crystal  theory  calculated E_g(BiOCl) [eV]
BiOCl on BiITe  HSE06 with r2SCAN's spin-orbit shift  3.51